Computed values

[r²SCAN] CrRu2Be in Fm-3m: unit cell volume (16 atoms) = 188.0 Å³
[r2SCAN+rVV10] Cs2Pd3S4 in Fmmm: unit cell volume = 932.8 Å³, number of atoms in the cell = 36
[LDA] Si4C3Ge in R3m: unit cell volume (hexagonal axes, Z = 3) = 301.4 Å³
[LDA] Zr2TiSnN4Cl4 in Fmm2: unit cell volume (Z = 4) = 858.3 Å³